compound	symmetry	case	functional	calculated paramagnetic-phase band gap from dynamical mean-field theory [eV]	largest long-time local moment (z component, paramagnetic DMFT) [μB]	maximum root-mean-square z component of the instantaneous local moment in DMFT [μB]
TiNiPd6Te	I4/mmm	double counting: fixed, bands: pbesol, kelvin: 600	PBEsol+DMFT at 600 K with a fixed double counting, paramagnetic	0.0	0.81	1.57